DFT results

crystal, space group, functional, logarithmic volume derivative of the magnetic moment, inverse volume compressibility [GPa]
tetragonal La4Fe3Al16, P4/mmm, r2SCAN, 1.30, 75.9
tetragonal Sc3NbCo4, I4/mmm, r2SCAN, 1.65, 125
tetragonal Mn4Ir2GaSi, P-4m2, r2SCAN, 0.97, 164
VFe2Pt3, P4/mmm, r2SCAN, 0.43, 229
tetragonal Ti4Co5Zn, P4/mmm, r2SCAN, 2.11, 157
FePtO4, I41md, r2SCAN+U, 0.26, 214
monoclinic Hf2Cr3Mn, C2/m, r2SCAN, 1.86, 100
ScZrTi2As2, I4mm, r2SCAN, 1.53, 127
monoclinic La3PdSi3, C2/m, r2SCAN, 0.74, 73.6
cubic NbFe4Ir, F-43m, r2SCAN, 1.06, 197
tetragonal Ta3Cr2Ru, P4/mmm, r2SCAN, 4.68, 238
monoclinic YMnSi2, P2_1/m, r2SCAN, 1.53, 98.3